Calculated properties

We ran r²SCAN+rVV10 on Bi6US12 in R-3, #148 and found that its ΔHf is -0.55 eV per atom. When K2LiSb3O9 in C2/c, #15 is calculated with r²SCAN, the ΔHf is -1.74 eV per atom. When Ti2GaSi in P2_1/c, #14 is calculated with r²SCAN, the ΔHf is -0.68 eV per atom. We ran r²SCAN+rVV10 on ordered SnSe0.5S1.5 in R-3m, #166 and found that its ΔHf is -0.49 eV per atom. We ran PBEsol on AgCo4Sn in F-43m and found that its ΔHf is 0.22 eV per atom. When Sc3InCr2O12 in Amm2 is calculated with PBEsol, the ΔHf is -2.48 eV per atom. We ran RPA@r²SCAN on CaAl2SiGeO8 in P3, #143 and found that its ΔHf is -3.01 eV per atom. We ran r²SCAN on Na5LaW4O16 in I4_1/a, #88 and found that its ΔHf is -2.52 eV per atom. When Sr3Al2As4 in C2/c, #15 is calculated with r²SCAN, the ΔHf is -1.17 eV per atom. We ran PBEsol on Nb3VO8 in Pmmm, #47 (remark: doubtful) and found that its ΔHf is -2.61 eV per atom. When La6Co2C in C2/m is calculated with r²SCAN+rVV10, the ΔHf is -0.02 eV per atom. When Y2RhAuAl4 in Amm2, #38 is calculated with PBEsol, the ΔHf is -0.78 eV per atom. When Na2ZnGeO4 in Pna2_1, #33 is calculated with r²SCAN, the ΔHf is -1.88 eV per atom. When Zr9C4O2 in C2/m is calculated with r²SCAN, the ΔHf is -1.33 eV per atom. When TaNbCo3Al3 in P4mm, #99 is calculated with r²SCAN, the ΔHf is -0.16 eV per atom. We ran PBEsol on InNiVBr6 in P312 (remark: not the ground state) and found that its ΔHf is -0.76 eV per atom.